formula	space group	system	theory	remark	theoretical electronic band gap [eV]	experiment
silver nickel telluride AgNi2Te3	P-3m1, No. 164	-	HSE06 hybrid DFT	-	0.00	-
Ti-Pd compound Ti3Pd5	P4/mmm, No. 123	+1.6% biaxial strain in the (110) plane, other dimensions held	HSE12s	-	0.00	-
orthorhombic WO2	Pnma	-	HSE06 hybrid DFT	-	1.56	-
SnCdAsP	C2, No. 5	-	HSE06 hybrid DFT	doubtful	0.30	-
copper indium scandium oxide Cu2InScO4	C2/m, No. 12	-	mBJ	-	1.48	-
Mg4B6O13	I-43m, No. 217	-	HSE06 hybrid DFT	-	6.74	-
Ca2Ce3NpN6	C2/m	-	HSE06 hybrid DFT	-	0.05	-
Rb4Ge(P2S6)2	C2/c	-	r²SCAN+rVV10	-	2.44	Rb4Ge(P2S6)2 (monoclinic): band gap 3.0 eV
eta-InCu2	P6_3/mmc, No. 194	-	HSE06 hybrid DFT	-	0.00	-
V5InC2	Immm	-	GGA-PBEsol	-	0.00	-
tin lead selenide Sn2Pb3Se6	C2, No. 5	on the lattice of Sn2Ge3Se6	HSE06 hybrid DFT	-	0.00	-
cobalt gallium selenide CoGa2Se4	I-42m, No. 121	+0.75% biaxial strain in the (001) plane	HSE06 hybrid DFT	-	2.27	-
ordered CaGa0.5Al0.5	Cmcm, No. 63	-	HSE12s	-	0.00	-
pseudocubic Si3P4	P-43m, No. 215	-1.5% biaxial strain in the (110) plane	HSE06 hybrid DFT	-	0.88	-
potassium aluminum bromide K2AlBr5	I4mm, No. 107	-	HSE06 hybrid DFT	-	4.49	-
HfFe7Co8	Pm-3m	-	r2SCAN meta-GGA	-	0.00	-
Ta-Ir-Pt-Al compound Ta4IrPt3Al4	Amm2, No. 38	at 10 GPa	DFT-LDA	-	0.00	-
barium manganese tantalum oxide Ba2MnTaO6	Pnma, No. 62	-	HSE06 hybrid DFT	-	2.75	-
indium bismuth selenide InBiSe2	R3m, No. 160	(11-20)-oriented surface, 8.4 Å film	GGA-PBEsol	-	0.81	-
Mg-Pt-Au-Ga compound Mg4Pt3AuGa2	C2, No. 5	-	HSE12s	-	0.00	-
lizardite (Mg3Si2O9H4)	P31m, No. 157	-	HSE06 hybrid DFT	-	6.28	-
Rb2CdF2I2	I4/mmm	-1% biaxial strain in the (001) plane	HSE06 hybrid DFT	-	3.64	-
Na2BiAcF8	Pmmm	-	HSE06 hybrid DFT	-	6.18	-
rubidium lithium aluminum fluoride Rb2LiAlF6	R-3m, No. 166	-	HSE06 hybrid DFT	-	9.80	-
La-Ir-Pt-Sn compound La3Ir2PtSn3	P-62m, No. 189	(10-10)-oriented surface, 6.5 Å film	HSE12s	-	0.00	-
hafnium copper germanide Hf3Cu4Ge4	Immm, No. 71	-	HSE06 hybrid DFT	-	0.00	-
CdCaOS	P6_3mc, No. 186	+0.5% uniaxial strain along [0001]	MN12-SX	-	2.68	-
TiAuZn2	F-43m	(110) surface, 11.0 Å film	BEEF-vdW	-	0.00	-
In3AlAsSb3	R3m	-	TASK	-	0.22	-
In2Ga2AlSb5	I-4m2	-	r²SCAN+D4	-	0.41	-
Ba3P2O2S6	P-3m1	-	HSE03	-	2.90	-
Al4CdSb4Te	R3m, No. 160	-	GGA-PBEsol	-	1.15	-